Hf2Rh2Cu2InAl (P-4m2) / r2SCAN / incompressibility: 166 GPa
YRhH6 (R-3m, rhombohedral) / r2SCAN / DOS effective mass md* of the conduction band: 2.4 m0 / effective conduction band density of states (300 K): 9.3e+19 cm^-3 / energy distance from the lowest conduction band to the next: 2.07 eV / effective mass (holes): 0.30 m0 / density of states effective mass of holes: 0.55 m0 / effective density of states in the valence band at 300 K: 1e+19 cm^-3
BaFeIrO6 (P312, trigonal), under 1.5 GPa / r²SCAN-L (remark: doubtful: the gap is so narrow that the bands may be crossed or inverted) / theoretical electronic band gap: 0.13 eV
cubic BaTiO3 (Pm-3m) / r2SCAN / Pugh's ductility index (B/G): 1.52 / longitudinal sound velocity: 7.48 km/s / S-wave velocity VS: 4.42 km/s / mean acoustic wave velocity: 4.90 km/s / Debye temperature TD: 625 K / κph,min: 1.7 W m⁻¹ K⁻¹ [lab value: BaTiO3 (P4mm): longitudinal speed of sound 5.47 km/s (thickness mode of piezoelectric plate), transverse speed of sound 3.03 km/s (293 K, sample density 5.5 g/cm3)]
Zr6Ni16Ga7 (Fm-3m) / r2SCAN / electron occupation of the 4d subshell per zirconium atom: 3.0 / centroid of the occupied Zr 4d PDOS (EF = 0): -2.31 eV / electron occupation of the 3d subshell per nickel atom: 8.8 / centroid of the occupied Ni 3d PDOS (EF = 0): -2.07 eV / electron occupation of the 4s subshell per gallium atom: 1.2 / centroid of the occupied Ga 4s PDOS (EF = 0): -7.65 eV
Y2ZnRhO6 (P2_1/c, monoclinic) / r2SCAN / incompressibility: 184 GPa
Mn2IBr3 (P-3m1, trigonal) / r²SCAN+U+rVV10 / me* in the ab plane: 1.3 m0
ScTi2Ni4Ge4 (Immm) / r2SCAN / nearest-neighbour Ni–Ge distance: 2.33 Å / nearest-neighbour Ti–Ge distance: 2.71 Å / nearest-neighbour Sc–Ge distance: 2.75 Å
calcium selenogallate (CaGa2Se4) (I422, tetragonal), Se antisite on the Ga site / HSE06 (remark: further charges may be stable) / (3+/+) defect level above the top of the valence band: 0.23 eV / (3+/+) defect level below the bottom of the conduction band: 2.39 eV / (+/0) defect level above the top of the valence band: 1.14 eV / (+/0) defect level below the bottom of the conduction band: 1.49 eV / (0/-) defect level above the top of the valence band: 1.30 eV / (0/-) defect level below the bottom of the conduction band: 1.33 eV
CuS2F (C2221) / r²SCAN+rVV10 / average Cu vibrational frequency ωav: 159 cm⁻¹ / average S vibrational frequency ωav: 273 cm⁻¹ / average F vibrational frequency ωav: 250 cm⁻¹
Na8HfP4 (Fd-3m, cubic) / r2SCAN / splitting of the top two valence bands: 0.00 eV
Ca2IrO4 (Pbca) / r²SCAN shifted to the HSE06 gap / direct-transition absorption onset at α = 10 × 10⁴ cm⁻¹: 1.48 eV / ideal PCE at 0.5 μm absorber thickness (direct transitions only): 30.1 %
Sc5PdIn4 (P4/mmm) / r2SCAN / total magnetic moment per atom: 0.03 μB per atom
NdCuGe2 (Cmcm, orthorhombic) / r2SCAN / D(EF): 0.21 per eV per atom
HfTe5(010) (Cmcm)/FeCo(110) (Pm-3m) interface / r²SCAN+rVV10 / ideal work of separation (W_sep): 1.50 J/m² / smallest cross-interface atomic separation: 2.43 Å / contact potential difference V_CPD: -0.368 eV
BaAl4O7 (Pnma, orthorhombic) / r2SCAN / volume: 13.6 Å³ per atom